With PBEsol, we obtain for WNi2 (C2/m) a Debye temperature derived from elastic moduli of 398.2 K.
With r2SCAN, we obtain for Na₄PbCe₃S₈ (R3̄m) a 6s-projected electron count per Pb site in the occupied bands of 1.9, a centroid of the occupied Pb 6s PDOS (EF = 0) of -6.71 eV, a 6p-projected electron count per Pb site in the occupied bands of 1.5 and a 5d-projected electron count per Ce site in the occupied bands of 1.9.
With r2SCAN, we obtain for BaPdSb₂ (Cmcm) an electron-phonon resistivity at 300 K of 36 μΩ-cm.
Calculations on n-type carriers in MgZnO₂ (Pmc2₁) with r2SCAN + spin-orbit coupling yield a max. power factor/τ (T = 300 K) of 2.3 ×10¹⁰ W/(m K² s), a max. power factor/τ (T = 600 K) of 6.3 ×10¹⁰ W/(m K² s) and a max. power factor/τ (T = 900 K) of 11 ×10¹⁰ W/(m K² s).
With HSE06, we obtain for ZnNiHfO₄ (Imma) a calculated lowest direct bandgap of 4.16 eV and a calculated Eg (with SOC) of 4.16 eV.
Calculations on Ag5Zn4Al (P4/mmm) with r2SCAN yield a 4d-projected electron count per Ag site in the occupied bands of 9.8, a centroid of the occupied Ag 4d PDOS (EF = 0) of -5.63 eV, a 3d-projected electron count per Zn site in the occupied bands of 10, a centroid of the occupied Zn 3d PDOS (EF = 0) of -7.90 eV, a 3p-projected electron count per Al site in the occupied bands of 2.7 and a centroid of the occupied Al 3p PDOS (EF = 0) of -4.13 eV.
Calculations on Sc₅Si₂S₂ (Cmce) with r2SCAN yield a calculated band gap Eg of 0.0 eV.
With PET-OMat-S (machine-learned potential), we obtain for the (11-20) surface of BaTiSe3 (P3m1) (6.8 Å film) a specific surface energy of -0.2 J m-2.